Computed values

With r²SCAN, we obtain for Ti5MoCo4 (P4/mmm) (+1.5% biaxial strain in the (110) plane, other dimensions held) a lowest optical phonon at the zone centre (negative if imaginary) of 59.35 cm⁻¹.

Calculations on OsO4 (I-42m) with r2SCAN+D3(BJ) yield a lowest optical phonon at the zone centre (negative if imaginary) of 106.9 cm⁻¹.

With PET-OMAD-S (machine-learned potential), we obtain for NaSr2AgCl6 (R3) a lowest optical phonon at the zone centre (negative if imaginary) of 51.02 cm⁻¹.

With PBEsol, we obtain for ZnTe (F-43m) (+4.5% shear strain between [001] and [110]) a lowest optical phonon at the zone centre (negative if imaginary) of 178.0 cm⁻¹.